Computed values

HfSnCl6 (R-3) | r2SCAN+rVV10 | total spin moment 0.00 μB/formula unit
monoclinic C₂H₇N (P2₁/c) | r2SCAN+rVV10 | total spin moment 0.00 μB per formula unit
trigonal Na₃NiO₃ (P3̄m1) | DFT-r2SCAN | net moment 0.00 μB/formula unit
cubic Be₁₅FeS₁₆ (I4̄3m) | DFT-r2SCAN (remark: the magnetic order is undecided) | magnetic moment 4.00 μB per formula unit
triclinic Fe₉O₁₀ (P1̄) | DFT-r2SCAN (remark: not the ground state) | net moment per formula unit 38.0 μB
Fe2PtCo (Pmm2) | DFT (LDA) (remark: another spin order may be lower) | total magnetic moment 7.08 μB/formula unit
trigonal CuInAs₂S₆ (P31c) | r2SCAN+rVV10 | total spin moment 0.00 μB/formula unit
tetragonal TiVMnCo (P4mm) | DFT-PBEsol | total magnetic moment 0.67 μB/formula unit
Rb2CrBr6 (Fm-3m) | r2SCAN+U+rVV10 | magnetic moment 0.00 μB/formula unit
cubic Ce₃Si (Pm3̄m) | DFT-PBE | magnetic moment 2.15 μB/formula unit
trigonal RbZn₂ScS₄ (P3̄m1) | DFT-r2SCAN | total spin moment 0.00 μB per formula unit
rhombohedral CeCo₄In (R3m) | DFT-r2SCAN (remark: the magnetic order is undecided) | total spin moment per formula unit 0.00 μB
tetragonal BaTa₂O₆ (P4/mmm) | DFT-r2SCAN | magnetic moment 0.00 μB/formula unit
monoclinic Y₂S₃ (C2/m) | DFT-r2SCAN | net magnetic moment 0.00 μB/formula unit
tetragonal Fe₃Ni₅ (P4/mmm) | PBEsol+SOC (remark: another spin order may be lower) | total magnetic moment 10.80 μB per formula unit
cubic TaNi₃Se₄ (P4̄3m) | DFT-r2SCAN | net magnetic moment 3.00 μB/formula unit
Rb3InGaP3 (P-6) | r2SCAN+rVV10 | net moment 0.00 μB/formula unit
monoclinic Fe₃ZnB₂ (C2/m) | DFT-r2SCAN | net magnetic moment 0.00 μB per formula unit
orthorhombic V₇CrAs₂P₄ (Cmcm) | DFT-PBE | magnetic moment 0.00 μB per formula unit
Cu₂MnAl Heusler alloy (Fm3̄m) | AM05 | total magnetic moment 3.43 μB per formula unit
trigonal CrV₄MoO₉ (P3̄) | DFT-HSE06 | total spin moment 0.00 μB per formula unit
AgRh3NiPt4 (Fmm2) | DFT-r2SCAN (remark: another spin order may be lower) | magnetic moment 5.5 μB per formula unit
perovskite KNiF₃ | r2SCAN+D3 (remark: in its own antiferromagnetic order) | net magnetic moment 0.00 μB per formula unit
orthorhombic FeV₂Se₅ (Cmcm) | r2SCAN+rVV10 | total spin moment per formula unit 0.00 μB
CaCu7O12 (Im-3) | DFT-r2SCAN | total spin moment 0.00 μB per formula unit
tetragonal Li₂BeSiTe₄ (I4̄) | DFT-r2SCAN | total spin moment 0.00 μB per formula unit
LiNbMnAl (F-43m) | DFT-r2SCAN | net magnetic moment per f.u. 2.0 μ_B
monoclinic Ge₂TaO₆ (C2/c) | DFT-r2SCAN | total spin moment 0.00 μB per formula unit
Ti6BAs2 (P-62m) | DFT-r2SCAN | net moment per formula unit 0.00 μB
cubic MnC₂O₅ (Fd3̄m) | r2SCAN+U+rVV10 | total magnetic moment 5.00 μB per formula unit
Co2GaGe (Fm-3m) | DFT-HSE06 | total magnetic moment per formula unit 1.85 μB
Ba3P4O13 (P1) | DFT-r2SCAN | magnetic moment per formula unit 0.00 μB